DFT results

B3LYP run on Bi7AlSi8O28 in C2 finished: unit cell volume (Z = 2) = 1193 Å³
MS2 run on Cs2KMnF6 in Fm-3m finished: unit cell volume (Z = 4) = 742.8 Å³
r2SCAN run on FrHg3F7 in C2/m finished: unit cell volume = 373.8 Å³, number of formula units Z = 2
GFN1-xTB (tight binding) run on In2GaN3 in Imm2 finished: unit cell volume (Z = 2) = 187.7 Å³
r2SCAN+rVV10 run on PbS₃ in P4̄2₁m, #113 finished: unit cell volume (Z = 2) = 175.9 Å³
r2SCAN+U run on Ra₂MnSiO₆ in P3̄m1, #164 finished: unit cell volume = 141.7 Å³, number of atoms in the cell = 10
r2SCAN run on half-Heusler ZrPdGe finished: unit cell volume (Z = 4) = 230.7 Å³
PET-OMat-S (machine-learned potential) run on MoCu₃ in Pmmm, #47 finished: unit cell volume = 51.76 Å³, number of formula units Z = 1, volume per atom = 12.94 Å³
MACE-MPA-0 (machine-learned potential) run on Na2GeSnO4 in P-6m2 finished: unit cell volume = 117.7 Å³, number of formula units Z = 1
r2SCAN+rVV10 run on CaAgScCl₆ in P3̄1c, #163 finished: unit cell volume (18 atoms) = 446.6 Å³, volume per atom = 24.81 Å³
MACE-MPA-0+D3(BJ) (machine-learned potential) run on Na₂BaMgP₂O₈ in P3̄, #147 finished: unit cell volume (14 atoms) = 171.5 Å³
r2SCAN+rVV10 run on Ca₆In₂NSe in Fm3̄m, #225 finished: unit cell volume = 1114 Å³, number of atoms in the cell = 40
r2SCAN run on GdBi₂O₄Br in P4/mmm, #123 finished: unit cell volume = 141.6 Å³, number of atoms in the cell = 8
r2SCAN run on PrCo₉Si₄ in I4/mcm, #140 finished: unit cell volume = 688.2 Å³, number of formula units Z = 4
MACE-MPA-0 (a learned potential that was trained on PBE), at its own relaxed structure and not DFT's run on L12 Mn3Ir in Pm-3m finished: unit cell volume = 49.32 Å³, number of formula units Z = 1
PBEsol run on Sr5As3H in P63/mcm finished: unit cell volume (18 atoms) = 478.9 Å³
r2SCAN+SOC run on AgIrZn2 in I-4m2 finished: unit cell volume (8 atoms) = 116.7 Å³
HSE03 run on FrRb₃TeSe in I2₁2₁2₁, #24 finished: unit cell volume = 1214 Å³, number of atoms in the cell = 24
PBEsol run on LiSnP in P4/nmm, #129 finished: unit cell volume (6 atoms) = 128.5 Å³, volume per atom = 21.41 Å³
PBEsol run on Ca₄PdAu₂Ag in R3̄m, #166 finished: unit cell volume (hexagonal axes, Z = 3) = 542.0 Å³
r2SCAN run on Y₄Ti₃RuSi₄ in P4̄2m, #111 finished: unit cell volume = 238.6 Å³, number of atoms in the cell = 12
PBEsol run on Zr₈Fe₃Ni in P422, #89 finished: unit cell volume = 215.8 Å³, number of atoms in the cell = 12
r2SCAN run on BaSO4 in F-43m finished: unit cell volume (24 atoms) = 388.1 Å³, volume per atom = 16.17 Å³
r2SCAN+rVV10 run on InSeF in C2/m, #12 finished: unit cell volume = 253.3 Å³, number of atoms in the cell = 12
PBE run on TiTa in Cmmm, #65 finished: unit cell volume (Z = 2) = 70.66 Å³
SevenNet-l3i5 (machine-learned potential) run on CsSrBr₃ (cesium strontium bromide) in Pnma, #62 finished: unit cell volume (20 atoms) = 844.5 Å³
PBEsol run on CdPbSe₂ in P4̄m2, #115 finished: unit cell volume = 133.2 Å³, number of atoms in the cell = 4
PBEsol run on Y₂S₃ (yttrium sesquisulfide) in R3̄, #148 finished: unit cell volume (hexagonal axes, Z = 6) = 770.9 Å³
LDA run on In₂GaAl₃P₆ in P4̄m2, #115 finished: unit cell volume (12 atoms) = 257.5 Å³, volume per atom = 21.46 Å³
PBEsol run on Y₂Fe₄Si₃Ge in Amm2, #38 finished: unit cell volume = 294.2 Å³, number of formula units Z = 2
PBEsol run on SiO₂ (silicon dioxide) in I4₁/amd, #141 finished: unit cell volume = 103.7 Å³, number of formula units Z = 4, volume per atom = 8.638 Å³
r2SCAN run on La₂Cu₆In in P3̄m1, #164 finished: unit cell volume = 165.3 Å³, number of atoms in the cell = 9